Simulation summary

Cu6Sr2P5 [I4/mmm, No. 139] | r2SCAN meta-GGA | states at the Fermi level per eV per atom of its element (Sr 4d): 0.12 | states at the Fermi level per eV per atom of its element (Cu 3d): 0.11 | states at the Fermi level per eV per atom of its element (P 3p): 0.25
WTi2MgPb4O12 [Pmm2, No. 25] | r2SCAN meta-GGA | volume: 13 Å³ per atom